First-principles data

According to a hydrogen-like model (on r2SCAN+rVV10's band mass), As-site Hg in Ge₂As₂Se₅ (P3̄m1) (remark: a hydrogen-like estimate) has an acceptor transition level relative to the valence band maximum of 0.00 eV and a deepest defect level measured from the nearest band edge of 0.00 eV.

At the r2SCAN, against HSE06's band edges level, Sr on La's site in La2MgO2Se2 (P-4m2) shows an acceptor transition level relative to the valence band maximum of 0.51 eV and a deepest defect level measured from the nearest band edge of 0.51 eV.

According to r2SCAN+rVV10, against HSE06's band edges, Ag on Ga's site in CuAu-I ordered InGaAs2 (P-4m2) has an acceptor transition level relative to the valence band maximum of 0.12 eV and a deepest defect level measured from the nearest band edge of 0.13 eV.

According to r2SCAN+rVV10, against HSE06's band edges, Cd-site K in CdAlAsSe (R3m) has an acceptor transition level relative to the valence band maximum of 1.08 eV and a deepest defect level measured from the nearest band edge of 0.93 eV.

According to r2SCAN, against HSE06's band edges, Mg-site Cu in ordered Mg₀.₂₅Zn₀.₇₅Se (I4̄2m) has an acceptor transition level relative to the valence band maximum of 1.30 eV and a deepest defect level measured from the nearest band edge of 1.30 eV.

According to r2SCAN, against HSE06's band edges, Y-site Mg in LaYO₂(O₂) (Cm) has an acceptor transition level relative to the valence band maximum of 1.69 eV and a deepest defect level measured from the nearest band edge of 1.69 eV.